First-principles data

At the DFT-r2SCAN level, Pt2GaSi2 in P63/mmc shows a mean Pt Bader volume of 23.4 Å³, a mean Ga Bader volume of 13.2 Å³ and a mean Si Bader volume of 10.7 Å³. At the DFT-HSE06 level, BaInIrO6 in P312 shows a computed minimum direct energy gap of 0.94 eV. According to r2SCAN+rVV10, NaScO2 (10-14) covered by TaN (11-20) [P-62m] has a shortest film–substrate distance of 2.00 Å. At the r2SCAN+U level, monoclinic NiP4O11 in P21/c shows a width of the fully spin-polarized energy window below the VBM of 0.27 eV and a CBM offset between the two spin channels of 0.54 eV. At the DFT-r2SCAN level, LaPtGe2 in Cmcm shows a 44 component of the elastic stiffness tensor in Voigt notation of 54.3 GPa, a 55 component of the elastic stiffness tensor in Voigt notation of 42.3 GPa and a 66 component of the elastic stiffness tensor in Voigt notation of 53.5 GPa. At the DFT-r2SCAN level, monoclinic Fe5Ge2 in C2/m shows a Drude plasma frequency of 5.08 eV, a v_F,rms of 4.80 ×10⁵ m/s, a resistivity–mean free path product (ρλ) of 11.5 ×10⁻¹⁶ Ω m², an ω_p,min of 4.71 eV, a plasma frequency along the direction where it is highest of 5.40 eV and a ρλ product along the best axis of 9.83 ×10⁻¹⁶ Ω m². At the DFT-PBEsol level, BeCdZn2S4 in R3m (-1.5% biaxial strain in the (0001) plane) shows an ε(0) of 9.0. According to DFT-r2SCAN, tetragonal Ca2Pd4CuGa3 in P-4m2 has a real dielectric function ε_1(633 nm) of -12 and a dielectric loss factor ε″ at 633 nm wavelength of 13. At the DFT-PBEsol level, monoclinic Cu2Al2S3Te in C2 shows a conduction-band effective mass of 0.22 m0. According to r2SCAN+rVV10, rhombohedral Cs4CuP2 in R-3m has a formation energy per atom of -0.38 eV per atom. At the r2SCAN + SOC level, orthorhombic WCrNiIr in Pmmm shows a Ni orbital moment for magnetization along the a axis of 0.024 Bohr magnetons. According to DFT-r2SCAN, PdIn2 in Fm-3m (remark: without scattering by electrons; metallic, and in good metals electrons carry most of the heat; the lattice part leaves out scattering by electrons, so may be too high) has a κ_e (Wiedemann–Franz, 300 K) of 120.00 W/m-K, a phononic thermal conductivity κ_ph parallel to the crystallographic a axis at 300 K from the BTE at the r2SCAN level of 3.97 W/m-K, a BTE-calculated b-direction phonon thermal conductivity κ_ph at 300 K in r2SCAN of 3.97 W/m-K, a phonon thermal conductivity along the c axis at 300 K from r2SCAN Boltzmann transport calculations of 3.97 W/m-K, a directionally averaged lattice thermal conductivity κ_l at 300 K for a monoisotopic composition (Peierls–Boltzmann equation, r2SCAN) of 3.98 W/m-K and a r2SCAN Boltzmann-transport lattice thermal conductivity κ_l along the best-conducting direction at 300 K of 3.97 W/m-K. According to DFT-r2SCAN, orthorhombic V2Mo2Cr in Cmcm (remark: metallic, and in good metals electrons carry most of the heat) has a B/G of 2.04, a longitudinal wave speed c_L of 6.13 km/s, a transverse speed of sound of 3.34 km/s, a mean acoustic wave velocity of 3.72 km/s, a characteristic Debye temperature Θ of 460 K and a theoretical minimum κ_L of 1.2 W/m-K. At the r2SCAN shifted to the HSE06 gap + SOC level, cubic RbSrHgBi in F-43m shows an α_dir(589 nm) of 71 per μm and an ideal solar cell efficiency η (thickness L = 0.5 μm, direct absorption) of 22.0 %. At the r2SCAN + SOC level, orthorhombic NiRh3Ga in Cmcm shows a spin part of the magnetisation of 0.22 T. At the DFT-r2SCAN level, orthorhombic Ba4Pd3Ag in Pmm2 (remark: metallic, and in good metals electrons carry most of the heat) shows a B/G of 2.23, a longitudinal wave speed c_L of 2.77 km/s, a transverse speed of sound of 1.47 km/s, a mean acoustic wave velocity of 1.64 km/s, a characteristic Debye temperature Θ of 154 K and a theoretical minimum κ_L of 0.32 W/m-K. According to DFT-r2SCAN, tetragonal Mg5Au3 in I4/mcm has a D(E_F) of 0.18 per eV per atom. According to r2SCAN with HSE06 band edges, Ba vacancy in BaPt2S3 in P41212 (in the growth that favours it most) (remark: further charges may be stable) has a formation energy at the VBM for charge state -2 of 2.69 eV. At the DFT-r2SCAN level, monoclinic CaCuSi2 in P21/m shows a 46 component of the elastic stiffness tensor in Voigt notation of 5.8 GPa. At the DFT-r2SCAN level, tetragonal RhPb2 in I4/mcm shows an interband part of Im ε(ω) at a photon energy of 0.5 eV of 96, an interband part of Im ε(ω) at a photon energy of 0.75 eV of 68, an interband part of Im ε(ω) at a photon energy of 1 eV of 50, an interband part of Im ε(ω) at a photon energy of 1.25 eV of 44, an interband part of Im ε(ω) at a photon energy of 1.5 eV of 29 and an interband part of Im ε(ω) at a photon energy of 2 eV of 21. At the DFT-r2SCAN level, cubic Co8MnS8 in Fm-3m shows a mean Co Bader volume of 10.9 Å³, a mean Mn Bader volume of 10.9 Å³ and a mean S Bader volume of 19.1 Å³. According to DFT-r2SCAN, Fe3Rh2 in C2/m has a Fe–Fe nearest-neighbor distance of 2.53 Å and a nearest-neighbour Fe–Rh distance of 2.54 Å. According to r2SCAN+U, orthorhombic CdCoSnO4 in Imma has a conduction-band effective mass of 0.26 m0. According to DFT-r2SCAN, tetragonal CeCuOS in P4/nmm has a total magnetic moment per atom of 0.25 μB/atom.